Simulation summary

hexagonal VCoB [P$\bar{6}$2m] / r2SCAN with spin–orbit coupling / spin contribution to the magnetization: 0.66 T